Computed values

formula; space group; functional; threshold energy for direct absorption of 10 per micrometer [eV]; α at 589 nm (direct transitions only) [per μm]; maximum theoretical PV efficiency for a 0.5-micrometer-thick absorber (direct absorption only) [%]
YKCs₂F₆; Fm3̄m; r2SCAN shifted to the HSE06 gap; 9.79; 0.00; 0.0
PtFr₂H₆; Fm3̄m; r2SCAN shifted to the HSE06 gap; 5.34; 0.00; 0.0